First-principles data

NdVO3 (space group Pm-3m)
functional: PBEsol+DMFT
largest local d moment surviving at long times in the paramagnet: 1.416 μB
max. instantaneous d moment: 1.990 μB
QP mass enhancement: 3.504

CrB-type VB
functional: PBEsol+DMFT
largest local d moment surviving at long times in the paramagnet: 0.055 μB
max. instantaneous d moment: 1.764 μB
QP mass enhancement: 1.176

CoCu11 (space group C2/m), +1.5% biaxial strain in the (010) plane
functional: PBEsol+DMFT
largest local d moment surviving at long times in the paramagnet: 1.332 μB
max. instantaneous d moment: 1.724 μB
QP mass enhancement: 2.951

Pt2Fe5Pd3 (space group P2/m, No. 10)
functional: PBEsol+DMFT
largest local d moment surviving at long times in the paramagnet: 2.720 μB
max. instantaneous d moment: 2.883 μB

Al2VAsO8 (space group F-43m, No. 216)
functional: PBEsol+DMFT
largest local d moment surviving at long times in the paramagnet: 0.000 μB
max. instantaneous d moment: 1.474 μB

Co2PdNi (space group P-6m2, No. 187)
functional: PBEsol+DMFT
largest local d moment surviving at long times in the paramagnet: 1.374 μB
max. instantaneous d moment: 1.799 μB
QP mass enhancement: 3.731

MnFe2Al (space group I4/mmm), Ru substituting for Fe, 1 in 16
functional: PBEsol+DMFT
largest local d moment surviving at long times in the paramagnet: 2.374 μB
max. instantaneous d moment: 2.822 μB

LiVSe2 (space group R3m, No. 160)
functional: PBEsol+DMFT
largest local d moment surviving at long times in the paramagnet: 0.158 μB
max. instantaneous d moment: 1.910 μB

Ti2Al2C3 (space group C2/m, No. 12)
functional: PBEsol+DMFT
largest local d moment surviving at long times in the paramagnet: 0.091 μB
max. instantaneous d moment: 1.494 μB
QP mass enhancement: 1.067

HfZr2Ta3Mn6 (space group Cmmm, No. 65)
functional: PBEsol+DMFT
largest local d moment surviving at long times in the paramagnet: 0.331 μB
max. instantaneous d moment: 1.869 μB
QP mass enhancement: 1.366

CrRuIrGa (space group R3m, No. 160), -2% [1-100] uniaxial strain
functional: PBEsol+DMFT
largest local d moment surviving at long times in the paramagnet: 2.440 μB
max. instantaneous d moment: 2.866 μB

MgZnMo2N4 (space group P-3m1)
functional: PBEsol+DMFT
largest local d moment surviving at long times in the paramagnet: 0.000 μB
max. instantaneous d moment: 1.654 μB